Calculated properties

Task: estimate the HSE06 hybrid DFT result for MoPt2-type VPt2 (Immm) (-0.75% biaxial strain in the (010) plane).
Answer: lowest zone-centre optic mode frequency (negative when imaginary) 110.5 cm^-1

Task: estimate the HSE06 hybrid DFT result for La₂MgPtO₆ (R-3, rhombohedral).
Answer: calculated energy gap 4.00 eV

Q: What does GGA-PBEsol give for Al₃AsSb₂ (Imm2, orthorhombic) (P = 1.5 GPa)?
A: The lowest zone-centre optic mode frequency (negative when imaginary) is 59.38 cm^-1, the direction-averaged lattice contribution to the thermal conductivity at 300 K is 29.86 W m-1 K-1 and the directionally averaged lattice thermal conductivity at 300 K without isotope scattering is 30.34 W m-1 K-1.

Task: estimate the r2SCAN with HSE06 band edges result for Bi on Rb's site in RbBiCr4O14 (P21/c) (remark: further charges may be stable).
Answer: no. of unpaired e⁻ (charge +2) 0.00 and no. of unpaired e⁻ (charge +1) 1

Q: What does r2SCAN+rVV10 give for Rb₂PdMoS₄ (Fddd, orthorhombic)?
A: The E above hull is 24 meV per atom, the cohesive energy (E_coh) is 4.07 eV per atom and the mass per unit volume is 3.88 g/cm3.

Q: What does HSE06 hybrid DFT give for a (102)-oriented surface of ordered AgIn₀.₅Ga₀.₅Te₂ (I-42m, tetragonal) (outermost layer Ag₂InGaTe₄, subsurface Ag₂InGaTe₄, from the bulk band edges)?
A: The surface electron affinity is 4.66 eV.

Q: What does r2SCAN with HSE06 band edges give for an O vacancy (V_O) in Ba₁₀Bi₇Sb₃O₃₀ (P-1, triclinic) (2i, frac. coords. 0.37 0.57 0.12, growth conditions minimizing the defect's E_form) (remark: further charges may be stable)?
A: The E_form (E_F at midgap) is 0.82 eV.

Task: estimate the r2SCAN meta-GGA result for SrMg₂Ga (P4/nmm, tetragonal).
Answer: ratio of absorption cross-section to particle volume for a small sphere suspended in water at wavelengths of 400 to 700 nm 21 μm²/μm³ and ratio of absorption cross-section to particle volume for a small sphere suspended in water at wavelengths of 700 to 1350 nm 3.9 μm²/μm³

Task: estimate the r2SCAN meta-GGA result for Cs₂RbAmF₆ (R-3m, rhombohedral).
Answer: atomic volume 24.4 Å³ per atom

Q: What does r2SCAN+U give for Ba₂NiPdO₅ (P-1, triclinic)?
A: The E_f is -1.86 eV per atom.

Q: What does r2SCAN meta-GGA give for Sc5HfN5 (C2/m)?
A: The elastic stiffness C11 is 382 GPa, the elastic stiffness C12 is 96.2 GPa, the elastic stiffness C13 is 91.1 GPa, the elastic stiffness C22 is 399 GPa, the elastic stiffness C23 is 94.4 GPa and the elastic stiffness C33 is 389 GPa.

Task: estimate the r2SCAN meta-GGA result for the (101) surface of SrRh2P2 (I4/mmm) (ending in P over Rh).
Answer: vertical relaxation of surface phosphorus (negative towards the centre of the slab) 0.02 angstrom

Q: What does HSE06 hybrid DFT give for a neutral Co vacancy (4-fold site) in TiCo2NiSi2 (Pmn21) (24-atom cell)?
A: The N(E) within ~0.4 eV of E_F is 0.390 states/eV per atom.

Q: What does r2SCAN+rVV10 with HSE06 band edges give for Be replacing Al (Be_Al) in AgMg₂AlSe₄ (I-42m, tetragonal) (remark: further charges may be stable)?
A: The (0/−) charge transition level above the VBM is 0.74 eV and the (0/−) charge transition level below the CBM is 2.17 eV.

Task: estimate the AM05 result for ZrCr5MoP4 (Amm2) (remark: doubtful: it includes the strain energy of another functional's geometry).
Answer: mixing enthalpy with respect to P-6m2 ZrCr₆P₄ and P-6m2 ZrMo₆P₄ -2.829 meV per atom

Task: estimate the PET-OMat-S (machine-learned potential) result for Ag₂Co₃ (I4/mmm, tetragonal).
Answer: atomic volume 13.7 Å³ per atom

Q: What does r2SCAN meta-GGA give for brannerite-type ZnV₂O₆ (C2/m, monoclinic)?
A: The Zn-projected mean phonon frequency is 144 cm^-1, the V-projected mean phonon frequency is 381 cm^-1 and the O-projected mean phonon frequency is 446 cm^-1.

Task: estimate the r2SCAN+rVV10 result for BaIn₂P₂ (P2₁/c, monoclinic).
Answer: electric field gradient (EFG) V_zz at barium nuclei 3.91 ×10²¹ V/m², Ba quadrupolar asymmetry parameter η_Q 0.86, Ba quadrupolar coupling constant C_Q (absolute value) 22.3 MHz and highest-frequency Ba NQR line 12.5 MHz

Q: What does r2SCAN meta-GGA give for Ti₆MnCo₅ (Immm, orthorhombic)?
A: The E_f is -0.37 eV per atom.

Q: What does r2SCAN meta-GGA give for La₂Mn₃ZnGe₄ (P-4m2, tetragonal)?
A: The mass per unit volume is 6.73 g/cm3, the E_compound − E_competing phases is -3 meV per atom, the cohesive energy (E_coh) is 4.08 eV per atom and the total density of states (TDOS) at E_F is 0.26 per eV per atom.

Q: What does r2SCAN shifted to the HSE06 gap + SOC give for UO₂Cl₂ (Pnma, orthorhombic)?
A: The optical absorption edge at 1 μm⁻¹ (direct transitions only) is 3.09 eV, the calculated energy difference ΔE (absorption onset minus band gap) is 0.00 eV, the optical absorption edge at 10 μm⁻¹ (direct transitions only) is 3.17 eV, the direct absorption coefficient at 589 nm is 0.00 per μm and the maximum theoretical PV efficiency for a 0.5-micrometer-thick absorber (direct absorption only) is 3.6 %.

Q: What does r2SCAN meta-GGA give for Rb₂HgPb (Cmcm, orthorhombic)?
A: The energy separation between the two highest valence bands is 0.43 eV.

Task: estimate the r2SCAN meta-GGA result for CaY₂In (P4/mmm, tetragonal).
Answer: average QTAIM atomic volume of Ca 16.4 Å^3, average QTAIM atomic volume of Y 26.7 Å^3 and average QTAIM atomic volume of In 49.0 Å^3

Q: What does r2SCAN+rVV10 give for ordered ZrSe₀.₅S₁.₅ (C2/m, monoclinic)?
A: The E_f is -1.73 eV per atom.

Task: estimate the r2SCAN meta-GGA result for Hf₂Pd₄ZnAl (P-3m1, trigonal).
Answer: Hf 5d orbital occupancy per atom 2.8, normalized first moment of the occupied Hf 5d projected density of states about E_F -2.69 eV, Pd 4d orbital occupancy per atom 9.3, normalized first moment of the occupied Pd 4d projected density of states about E_F -3.87 eV, Zn 3d orbital occupancy per atom 10 and normalized first moment of the occupied Zn 3d projected density of states about E_F -7.41 eV

Task: estimate the r2SCAN+rVV10 result for HfGeTe₄ (Cmc2₁, orthorhombic) (at a temperature of 300 K).
Answer: lattice thermal conductivity 3.3 W m-1 K-1, lattice contribution to thermal conductivity in the isotopically pure limit 3.3 W m-1 K-1, lattice contribution to the thermal conductivity with 100 nm grains 2.0 W m-1 K-1, lattice heat diffusivity 2.4 mm²/s, volumetric heat capacity at constant volume 1.35 MJ/(m³ K) and heat-capacity-weighted mean anharmonic linewidth relative to frequency (%) 1.2

Task: estimate the r2SCAN+U result for CaCrTi(PO₄)₃ (R3c, rhombohedral).
Answer: E_f -2.83 eV per atom

Q: What does HSE06 hybrid DFT give for NaYBi₂MgI₁₂ (P312, trigonal)?
A: The calculated lowest direct bandgap is 3.79 eV.

Q: What does HSE06 hybrid DFT give for Rb₃Ce₂PuSe₆ (C2/m, monoclinic)?
A: The calculated energy gap is 2.45 eV.

Q: What does HSE06 hybrid DFT give for Se vacancy in Zn8TeSe7 (F-43m) (site 24g at 0.5 0.25 0.25) (remark: further charges may be stable)?
A: The (2+/0) charge transition level above the VBM is 1.15 eV and the (2+/0) charge transition level below the CBM is 0.92 eV.

Q: What does r2SCAN meta-GGA give for NiO (Fm-3m, cubic) (+1.6% biaxial strain parallel to (001)) (remark: not the ground state)?
A: The lowest zone-centre optic mode frequency (negative when imaginary) is 210.7 cm^-1.

Q: What does r2SCAN meta-GGA give for ordered Mg₀.₇₅Zn₀.₂₅O (P-43m, cubic) (at a temperature of 600 K)?
A: The 50% thermal conductivity accumulation frequency at 100 nm grain size is 146 cm^-1 and the 90% thermal conductivity accumulation frequency at 100 nm grain size is 310 cm^-1.